First-principles data

WC gives GaCu₅ (Cmmm, orthorhombic) an electronic DOS in a window of about ±0.2 eV centered on the Fermi energy of 0.319 states/eV per atom.
optB88-vdW predicts that RhW (Pmma, orthorhombic) (+1.2% equibiaxial strain in (010)) has an electronic DOS in a window of about ±0.2 eV centered on the Fermi energy of 0.751 states/eV per atom and a mean Fermi velocity ⟨vF⟩ of 5.189 10⁵ m/s.
HSE06 predicts that WC-type ruthenium monoboride (+3.6% equibiaxial strain in (112̄0)) has an electronic DOS in a window of about ±0.2 eV centered on the Fermi energy of 0.216 states/eV per atom, a mean Fermi velocity ⟨vF⟩ of 8.221 10⁵ m/s, a total energy per atom referenced to zero strain of 57.06 meV atom⁻¹ and an average in-plane stress (tensile positive) of 24.48 GPa.
r2SCAN+D3(BJ) gives the (100) face of Pt₄Si (P4/nmm, tetragonal) (slab thickness = 3.9 Å) (remark: doubtful) an electronic DOS in a window of about ±0.2 eV centered on the Fermi energy of 0.755 states/eV per atom.
HISS predicts that ZnCo₂Gd₃ (P4/mmm, tetragonal) (in the Lu₃Co₂Zn lattice) has an electronic DOS in a window of about ±0.2 eV centered on the Fermi energy of 0.495 states/eV per atom, a near-EF spin polarization of 14.12 % and a maximum atom-resolved spin moment of 6.909 μ_B.
HSE12s gives YTiRh2 (P4/mmm) an electronic DOS in a window of about ±0.2 eV centered on the Fermi energy of 0.524 states/eV per atom and a mean Fermi velocity ⟨vF⟩ of 4.245 10⁵ m/s.
SOGGA11 predicts that NiCu₂Co₃ (C2/m, monoclinic) has an electronic DOS in a window of about ±0.2 eV centered on the Fermi energy of 1.082 states/eV per atom, a near-EF spin polarization of -65.64 % and a maximum atom-resolved spin moment of 1.503 μ_B.
PBEsol gives Pd₅Pt (P6̄m2, hexagonal) an electronic DOS in a window of about ±0.2 eV centered on the Fermi energy of 2.244 states/eV per atom, a polycrystalline shear modulus in the Voigt-Reuss-Hill approximation of 49.98 GPa, an aggregate Young's modulus Y (VRH) of 139.2 GPa, a single-crystal elastic constant C11 of 308.8 GPa, a single-crystal elastic constant C12 of 196.8 GPa and a single-crystal elastic constant C13 of 155.3 GPa.